Calculated properties

PET-OMAD-S (machine-learned potential) run on orthorhombic ZnCuTiGe (space group Pmmm) finished: unit cell volume = 55.41 Å³, number of atoms in the cell = 4, volume per atom = 13.85 Å³
PBEsol run on orthorhombic PtTi2Ba4O10 (space group Cmce) finished: unit cell volume = 993.8 Å³, number of formula units Z = 4